{"formula": "tetragonal La2YSnN", "sg": "No. 123", "xc": "r2SCAN+rVV10", "nearest neighbours (Y–N) [Å]": 2.41, "nearest neighbours (La–N) [Å]": 2.55, "nearest neighbours (La–Sn) [Å]": 3.50}